1. pyrochlore Sm2Tc2O7: r2SCAN meta-GGA density 7.27 g/cc, E_compound − E_competing phases -58 meV per atom
2. SiI2ClF5 (Cm): r2SCAN+D4 density 3.13 g/cc
3. DyPt2Ga (Pnma): GGA-PBE density 13.96 g/cc, E_compound − E_competing phases -4 meV per atom, density of states at the Fermi level 0.51 per eV per atom
4. Ti2TaPd (P4/mmm): r2SCAN meta-GGA density 9.70 g/cc, atomisation energy per atom 5.67 eV atom⁻¹, density of states at the Fermi level 0.813 per eV per atom
5. NaPrMn2O6 (I4/mmm): r2SCAN meta-GGA density 5.85 g/cc
6. CaRh3B2 (P6/mmm): r2SCAN meta-GGA density 7.88 g/cc, E_compound − E_competing phases -9 meV per atom, atomisation energy per atom 5.80 eV atom⁻¹, density of states at the Fermi level 0.18 per eV per atom
7. MoAl4 (Cm): r2SCAN+rVV10 density 4.30 g/cc, E_compound − E_competing phases 47 meV per atom, atomisation energy per atom 4.44 eV atom⁻¹, density of states at the Fermi level 0.37 per eV per atom; vs observed: density = 4.287 g/cm³ (X-ray)
8. Y3Pd2Si3 (Cmcm): r2SCAN+rVV10 density 6.02 g/cc, E_compound − E_competing phases 5 meV per atom, atomisation energy per atom 5.57 eV atom⁻¹, density of states at the Fermi level 0.30 per eV per atom
9. LiMgPdAl (F-43m): r2SCAN meta-GGA density 4.49 g/cc, E_compound − E_competing phases -9 meV per atom, density of states at the Fermi level 0.31 per eV per atom
10. CsP2 (P21/m), without spin polarization: r2SCAN+rVV10 density 2.96 g/cc, atomisation energy per atom 3.12 eV atom⁻¹, density of states at the Fermi level 0.203 per eV per atom
11. Yb2RhH6 (Fm-3m): r2SCAN meta-GGA density 8.37 g/cc, E_compound − E_competing phases 73 meV per atom, atomisation energy per atom 3.24 eV atom⁻¹, density of states at the Fermi level 0.30 per eV per atom
12. Tl5Co2Cl10 (P2): r2SCAN+U density 4.65 g/cc
13. LuRh4Zn3 (Cmmm): r2SCAN meta-GGA density 11.20 g/cc, E_compound − E_competing phases -7 meV per atom, atomisation energy per atom 4.41 eV atom⁻¹, density of states at the Fermi level 0.46 per eV per atom
14. La2ZnO4 (I4/mmm): r2SCAN meta-GGA density 6.60 g/cc, atomisation energy per atom 5.99 eV atom⁻¹
15. Nd3Fe4O12 (Pm): r2SCAN+U density 6.31 g/cc, E_compound − E_competing phases 84 meV per atom, density of states at the Fermi level 0.07 per eV per atom
16. Pb2CdO2I2 (C2/m): r2SCAN+rVV10 density 7.59 g/cc, E_compound − E_competing phases -15 meV per atom, atomisation energy per atom 3.41 eV atom⁻¹
17. Ba2EuBiO6 (Fm-3m): r2SCAN+rVV10 density 7.50 g/cc, E_compound − E_competing phases 15 meV per atom, atomisation energy per atom 5.19 eV atom⁻¹
18. RbLiCl2 (Cmcm): r2SCAN+rVV10 density 2.60 g/cc, E_compound − E_competing phases -4 meV per atom, atomisation energy per atom 3.48 eV atom⁻¹
19. TlWCl6 (Cm): r2SCAN meta-GGA density 4.17 g/cc, atomisation energy per atom 3.35 eV atom⁻¹
20. RuMo2Se4 (P-1), without spin polarization: r2SCAN meta-GGA density 6.64 g/cc, atomisation energy per atom 4.63 eV atom⁻¹
21. In3BrCl2 (Cmcm): rev-vdW-DF2 density 4.54 g/cc
22. ErCrO4 (I41/a): r2SCAN+U density 6.88 g/cc, E_compound − E_competing phases 9 meV per atom
23. Y3VBe2B12 (Pbam): r2SCAN meta-GGA density 4.43 g/cc, atomisation energy per atom 6.06 eV atom⁻¹, density of states at the Fermi level 0.17 per eV per atom
24. half-Heusler magnesium silver antimonide: r2SCAN meta-GGA density 5.88 g/cc, E_compound − E_competing phases 197 meV per atom, atomisation energy per atom 2.47 eV atom⁻¹, density of states at the Fermi level 0.39 per eV per atom
25. CdUO4 (cadmium uranate) (Cmmm): r2SCAN+rVV10 density 8.15 g/cc, E_compound − E_competing phases 5 meV per atom, atomisation energy per atom 5.80 eV atom⁻¹
26. ThTaN3 (Pnma): r2SCAN meta-GGA density 11.54 g/cc, E_compound − E_competing phases -174 meV per atom, atomisation energy per atom 7.36 eV atom⁻¹
27. Li3YSb2 (P-3m1), without spin polarization: r2SCAN meta-GGA density 4.58 g/cc, atomisation energy per atom 3.30 eV atom⁻¹
28. Mn9Be4Ga3 (P4/mmm): r2SCAN meta-GGA density 6.42 g/cc, atomisation energy per atom 3.41 eV atom⁻¹, density of states at the Fermi level 0.59 per eV per atom
29. BiRhSe (P213): r2SCAN meta-GGA density 10.19 g/cc, E_compound − E_competing phases -103 meV per atom, atomisation energy per atom 3.89 eV atom⁻¹; vs observed: density = 10.47 g/cm³ (pyrite type, 298 K, ordered, X-ray density)
30. ThCl4 (I41/a): r2SCAN+rVV10 density 4.71 g/cc, E_compound − E_competing phases -365 meV per atom, atomisation energy per atom 4.93 eV atom⁻¹; vs observed: density = 4.64 g/cm³ (tetragonal); ThCl4 (I41/amd): cohesive energy = 4.75 eV per atom (heats of formation)
31. PbSbO2I (I4mm), without spin polarization: vdW-DF-cx density 7.73 g/cc
32. Nb2V2O7F5 (P1): r2SCAN+rVV10 density 3.89 g/cc, E_compound − E_competing phases 37 meV per atom, atomisation energy per atom 5.93 eV atom⁻¹